| compound | space group | method | unit-cell volume (Z = 1) [Å³] |
|---|---|---|---|
| Pt3NiSi4 | Pm | MACE-MPA-0 (machine-learned potential) | 115.9 |